Calculated properties

| Compound | Symmetry | Case | Theory | Remark | Result | measured |
|---|---|---|---|---|---|---|
| CdGaAsTe | R3m, #160 | - | r²SCAN | - | cell volume per atom 28.4 A^3/atom | - |
| EuSc2O4 | Fd-3m | - | r²SCAN | - | principal EFG component V_zz at the Eu site 0.00 ×10²¹ V/m²; principal EFG component V_zz at the Sc site -4.03 ×10²¹ V/m²; η_Q(Sc) 0.00; abs(C_Q) for Sc 21.5 MHz; max. NQR freq. (Sc) 4.60 MHz; principal EFG component V_zz at the O site -2.49 ×10²¹ V/m² | - |
| ThNi2 (10-11) [P6/mmm]/BeSe (100) [F-43m] stack | - | - | r²SCAN+rVV10 with HSE06 band edges | this method failed a lab check: a barrier's change between two metals on one substrate | n-type Schottky barrier height 1.60 eV; p-type Schottky barrier height 1.73 eV | - |
| CdZn2S2Se | R3m, #160 | - | Stillinger-Weber (force field) | - | lowest zone-centre optic mode frequency (negative when imaginary) 75.82 cm^-1 | - |
| Heusler LiPd2Ge | Fm-3m, #225 | - | SCAN | - | unit-cell parameter a 5.989 Å | a = 6.01 Å (Heusler (L2_1A type), X-ray diffraction) |
| As3Se4 | C2/m | (10-1) surface | r²SCAN+rVV10 | - | γ_surf 0.31 J/m2 | - |
| Cu2Zn0.25Fe0.75SnS4 | I-42m | random alloy | r²SCAN | - | cell volume per atom 19.7 A^3/atom | - |
| CsCuRhBr6 | C2 | - | r²SCAN+rVV10 shifted to the HSE06 gap | - | long-wavelength refractive index 2.05; high-frequency dielectric constant ε_∞ 4.19; refractive index at 589 nm 2.20; Δn (long-wavelength limit) 0.153; birefringence at a wavelength of 589 nm 0.351; optical absorption edge at 1 μm⁻¹ (direct transitions only) 1.88 eV | - |
| Ag2SiTe3 | P21/c, #14 | (010) facet, d_slab = 3.6 Å | EV93 | - | surface electron affinity (EA) 3.33 eV | - |
| kesterite Cu2ZnGeS4 | I-4 | Cu on Zn's site, in the growth that favours it most | r²SCAN with HSE06 band edges | further charges may be stable | formation energy at the VBM for charge state -1 0.89 eV | - |
| Ca2RuGa6 | P-3m1, #164 | - | r²SCAN | - | avg. Bader vol. (Ca) 13.6 Å3; avg. Bader vol. (Ru) 22.8 Å3; avg. Bader vol. (Ga) 19.6 Å3 | - |
| MgBe2Se3 | Cc, #9 | - | r²SCAN | - | vibrational frequency with the highest IR intensity 439 cm^-1; integrated intensity of the strongest infrared absorption band 640 km/mol; IR intensity summed over all modes 2767 km/mol; highest polar LO phonon frequency 533 cm^-1 | - |